Calculated properties

At the r2SCAN with HSE06 band edges level, the O self-interstitial in Cd2ZnO3 (No. 44) (in the growth that favours it most) shows a charge-state +1 formation energy (EF at the VB maximum) of 1.77 eV, a charge-state 0 formation energy (EF at the VB maximum) of 2.39 eV and a charge-state -1 formation energy (EF at the VB maximum) of 4.58 eV.
According to HSE06, Mg2ZnP2 (No. 156) has a computed smallest direct band-gap energy Eg,dir of 2.24 eV.
At the r²SCAN level, B2 NiMn (No. 221) (+3% uniaxial strain along [001]) shows a softest optical mode frequency at q = 0 (negative if unstable) of 256.6 cm⁻¹.
According to HSE06, pyrochlore Sc2Si2O7 (Fd-3m) has a computed Eg of 5.7 eV.
According to r2SCAN+rVV10, RbPbAu3Si2Te6 (No. 149) has a V/N of 33 Å³/atom.
At the r2SCAN+rVV10 shifted to the HSE06 gap level, PtO2 (No. 64) shows a long-wavelength limit of the optical refractive index n∞ of 2.60, an electronic dielectric constant of 6.79, an index of refraction at 589 nm of 2.74, a long-wavelength refractive-index anisotropy of 0.651, a birefringence Δn at 589 nm of 0.741 and an Abbe number Vd of 15.
According to r²SCAN, TaPd9Sb2 (No. 123) has an average volume of tantalum atoms by Bader partitioning of 12.8 Å3, an average volume of palladium atoms by Bader partitioning of 15.9 Å3 and an average volume of antimony atoms by Bader partitioning of 18.0 Å3.
According to r²SCAN, K2H2P2O6·2H2O (No. 14) has a 46 component of the elastic stiffness tensor in Voigt notation of -0.6 GPa.
According to r²SCAN, Na2RhO2F (No. 164) has a mh* (ab plane) of 6.1 m_0.
According to r²SCAN, neutral Ne at an interstitial site in BaCrSeO6 (No. 5) (27-atom cell) has a net magnetic moment of the simulation cell (spin only) of 5.999 μ_B and a largest local magnetic moment (spin contribution) of 2.008 μ_B.
At the r²SCAN level, NaSr2RuO6 (P21/c) shows a magnetisation μ0M of 0.088 T and a spin polarization ratio at the Fermi level of 100 %.
At the r²SCAN level, Ag2ScInO4 (No. 164) (at 600 K) shows an upper cut-off frequency enclosing 50% of the integrated spectral thermal conductivity κ(ω) of 81 cm⁻¹ and an upper cut-off frequency enclosing 90% of the integrated spectral thermal conductivity κ(ω) of 240 cm⁻¹.
At the HSE06 level, a vacancy–As defect pair (V_Si–As_Si) in low quartz (SiO2) (remark: As_Si–v_Si(-1) has rearranged away from the named sites; the host may rearrange around As_Si–v_Si(-1)) shows a pair binding energy (Fermi energy at mid-gap, positive if bound) of 2.92 eV.
According to HISS+SOC, Fr2VOF5 (100) (No. 107) (12.7 Å film) has an E_vac − E_CBM of 4.0 eV.
At the HSE06 level, Ta2NbWRu2 (Cmmm) (+1.5% uniaxial strain along [001]) (remark: without LO-TO splitting) shows a highest-frequency Γ mode without LO–TO splitting of 241 cm⁻¹.
At the PBEsol level, orthorhombic perovskite MgGeO3 shows a softest optical mode frequency at q = 0 (negative if unstable) of -59.12 cm⁻¹, a mean electronic dielectric constant ε∞ of 4.101 and a static refractive index n(0) averaged over directions of 2.025. Measurements on MgGeO3 (phase not stated) find a refractive index of 1.759 (at 589 nm, greatest principal value).
At the r²SCAN level, La2YO3 (No. 164) shows a K0 of 135 GPa.
At the r²SCAN level, Ni2RuCu (No. 123) shows a magnetic ordering temperature in the mean-field approximation of 114 K and a bandwidth of spin-wave excitations of 318 meV.
According to r2SCAN+U shifted to the HSE06 gap, VH2P3O10 (P21/c) has a n(589 nm) at 22° from c of 1.59, a refractive index at 589 nm for light polarized along b of 1.62 and a principal refractive index at 589 nm (45° from a) of 1.63.
According to r2SCAN+rVV10 shifted to the HSE06 gap, Ba2InTe4 (No. 2) has a long-wavelength limit of the optical refractive index n∞ of 2.68, an electronic dielectric constant of 7.21, an index of refraction at 589 nm of 2.95, a long-wavelength refractive-index anisotropy of 0.154, a birefringence Δn at 589 nm of 0.128 and a direct-transition absorption onset at α = 1 × 10⁴ cm⁻¹ of 1.22 eV.
At the r2SCAN with HSE06 band edges level, P-site O in MgBeSn2P4 (No. 82) shows an emission FWHM at 300 K for electron capture in charge state 0 of 0.39 eV.
At the r2SCAN+U+rVV10 level, HfVBr6 (No. 162) (at 300 K) shows a median free path of the heat carriers of 35 nm, a median group velocity of heat-carrying phonons of 2.6 km/s and a median lifetime of the phonons responsible for heat conduction of 13 ps.
At the MS-PBEl level, MoOBr2I2 (C2/m) (+1.5% biaxial strain in the (001) plane, other dimensions held) shows an average DOS within approximately ±0.2 eV of the Fermi level of 0.253 states/eV per atom.
According to LDA, Mg4Hg3S6Se (No. 160) has a V/N of 24 Å³/atom.